Computed values

1. Mn3Co4Pd [P-4m2]: DFT-PBEsol (remark: doubtful) maximum local spin moment 2.923 μ_B
2. Mo₂WPt₆Cu₃ [Cmmm]: DFT-HSE06 calculated band gap 0.00 eV
3. ZnZr₃N₄ [I4/mmm]: r2SCAN+D3(BJ)+SOC cell volume per atom 11.6 Å^3/atom
4. Mg3PtAg [Cmcm]: DFT-r2SCAN Pt 5d PDOS at E_F (states/eV/Pt atom) 0.18, Ag 4d PDOS at E_F (states/eV/Ag atom) 0.034
5. Ag₂ZnAuF₆ [P1̄]: r2SCAN shifted to the HSE06 gap static index of refraction (electronic only) 1.90, ion-clamped dielectric constant 3.60, n at 589 nm 2.04, long-wavelength refractive-index anisotropy 0.140, birefringence value (Δn) at λ = 589 nm 0.283, absorption threshold for vertical transitions at α = 1 μm⁻¹ 2.43 eV
6. Cs₂ReF₆ [P3̄m1], under biaxial strain of +1.5% in the (0001) plane, other dimensions fixed: DFT-PBEsol maximum local spin moment 2.459 μ_B, total energy per atom referenced to zero strain 0.603 meV per atom, direction-averaged in-plane stress σ_ip (positive for tension) 0.867 GPa
7. Mo(SO₄)₂ [P1̄]: DFT-HSE06 largest sphere-integrated Mo moment magnitude 1.15 μ_B
8. Ag₃Au₆Al [P2₁/m]: DFT-r2SCAN closest Au–Al contact distance 2.65 Å, nearest-neighbour spacing d(Au–Au) 2.83 Å, closest Ag–Au contact distance 2.84 Å
9. Ba₂SrS₃ [Immm]: r2SCAN+rVV10 EFG V_zz (Ba) 1.69 ×10²¹ V/m², EFG asymmetry (Ba) 0.59, magnitude of the Ba quadrupole coupling constant 9.64 MHz, frequency of the uppermost Ba NQR line 5.09 MHz, EFG V_zz (Sr) 2.20 ×10²¹ V/m², EFG asymmetry (Sr) 0.71
10. In4GaAs5 [R3m]: r2SCAN+rVV10 formation energy from the elements -0.36 eV per atom
11. SrPd₂As₂ [I4/mmm]: DFT-r2SCAN cell volume per atom 19.9 Å^3/atom
12. RaCrN₃ [P2₁/m]: DFT-r2SCAN unscreened plasma frequency 1.19 eV, √⟨v_F²⟩ 2.77 ×10⁵ m/s, ρλ 100 ×10⁻¹⁶ Ω m², ħω_p,min 0.74 eV, Drude plasma energy (maximum over directions) 1.56 eV, resistivity × MFP along the best axis 62.5 ×10⁻¹⁶ Ω m²
13. ScCoNiSi2 [I-4m2]: DFT-r2SCAN intensity reflection coefficient at 450 nm 40 %, intensity reflection coefficient at 550 nm 38 %, intensity reflection coefficient at 633 nm 48 %, intensity reflection coefficient at 650 nm 50 %
14. PtCuSb₄ [P2₁/c]: DFT-r2SCAN DOS at the Fermi level (SOC included) 0.45 per eV per atom
15. baddeleyite (ZrO₂), oxygen vacancy: DFT-HSE06 net spin moment at charge +2 0 μ_B, net spin moment at charge +1 1 μ_B, net spin moment at charge 0 0 μ_B, net spin moment at charge -1 1 μ_B
16. BaIrPdGe₂ [I4̄m2]: DFT-r2SCAN imaginary part of the interband dielectric function at 0.5 eV 38, imaginary part of the interband dielectric function at 0.75 eV 28, imaginary part of the interband dielectric function at 1 eV 21, imaginary part of the interband dielectric function at 1.25 eV 21, imaginary part of the interband dielectric function at 1.5 eV 18, imaginary part of the interband dielectric function at 2 eV 12
17. AsSeCl [P3m1]: r2SCAN+rVV10 E_above_hull 30 meV per atom, cohesive energy per atom 2.81 eV per atom, density 4.38 g/cm³
18. Ni₃HfO₅ [P3]: r2SCAN+U calculated band gap 3.49 eV
19. CaGaAs [Cmcm]: DFT-r2SCAN real part of the relative permittivity at 633 nm 15, imaginary part of the dielectric function at 633 nm 5.4
20. RbMgSb [P4/nmm]: PET-MAD-S 1.6 (machine-learned potential) bulk modulus B_0 22 GPa
21. 3R-MoSe₂: DFT-r2SCAN temperature coefficient of the valence band edge at 300 K (fixed lattice) 0.02 meV/K, ZPR_v at fixed lattice constants 5 meV, phonon-induced shift of the valence band top at T = 300 K in a fixed cell 9 meV
22. Tl₂TbBiS₄ [P2/m]: r2SCAN+rVV10 shifted to the HSE06 gap (remark: 4f levels left out) calculated absorption edge offset above E_g 0.64 eV, absorption threshold for vertical transitions at α = 10 μm⁻¹ 2.66 eV, direct contribution to the absorption coefficient at 589 nm 2.7 per μm, ideal PCE at 0.5 μm absorber thickness (direct transitions only) 15.5 %
23. ScGaMoO₆ [P4₂nm]: DFT-r2SCAN n-type DOS effective mass 1.6 m0, effective DOS N_c (T = 300 K) 5.2e+19 cm⁻³, energy separation to the next conduction band 0.33 eV, hole mass 2.1 m0, m*_DOS,h 2.1 m0, effective density of states at the valence band edge at 300 K 7.5e+19 cm⁻³
24. PtCu₃Be₄ [Im3̄m], hydrogen in an interstitial position: DFT-r2SCAN binding energy of an extra hydrogen atom to the host lattice -0.82 eV, V(host + one H atom) − V(host) 3.2 Å^3, ΔM_tot of the cell on adding one H atom 0.00 μ_B